Simulation summary

With r²SCAN+rVV10, we obtain for Ba6PdPt2 (P-31m) a conventional cell volume of 402.7 Å³ and a number of atoms in the cell of 9. Calculations on TiMo₂C (I4/mmm) with GGA-PBE yield a conventional cell volume of 109.0 Å³, a number of formula units Z of 2 and a volume per atom of 13.63 Å³. With r²SCAN, we obtain for Y₂Zr₂N₃ (C2/m) a conventional cell volume of 216.7 Å³ and a number of formula units Z of 2. With r²SCAN, we obtain for LiZn₂AlO₄ (I-42m) a conventional cell volume of 174.9 Å³, a number of formula units Z of 2 and a volume per atom of 10.93 Å³. With BEEF-vdW, we obtain for Ag₃SbTe₄ (I-42m) a conventional cell volume of 563.2 Å³, a number of formula units Z of 2 and a volume per atom of 35.20 Å³. With LDA, we obtain for NaBaTiBiO₆ (F-43m) a conventional cell volume of 515.4 Å³, a number of atoms in the cell of 40 and a volume per atom of 12.89 Å³. Calculations on Ti₃Cu₂Ag (Pmmn) with r²SCAN yield a conventional cell volume (Z = 2) of 180.8 Å³. Calculations on HfTiSi₂S₈ (I-4m2) with rev-vdW-DF2 yield a conventional cell volume of 479.9 Å³ and a number of formula units Z of 2. With GFN1-xTB (tight binding), we obtain for cobalt monosilicide (CoSi) (Fm-3m) a conventional cell volume (Z = 4) of 104.4 Å³ and a volume per atom of 13.05 Å³. With EAM (force field), we obtain for Co₅Cu₃ (R-3m) a conventional cell volume (hexagonal axes) of 272.6 Å³ and a number of atoms in the cell of 24. With PET-OMAD-S (machine-learned potential), we obtain for Al₃GaSb₄ (P-43m) a conventional cell volume of 232.0 Å³ and a number of formula units Z of 1. With LAK, we obtain for WMo (Cmmm) a conventional cell volume of 64.98 Å³ and a number of formula units Z of 2.